Calculated properties

* rhombohedral Ca2La3Sb3O14 (space group R-3m, rhombohedral): r²SCAN elastic modulus c11 275 GPa, elastic modulus c12 98.6 GPa, elastic modulus c13 99.4 GPa, elastic modulus c33 239 GPa, elastic modulus c44 87.3 GPa, elastic modulus c14 13.3 GPa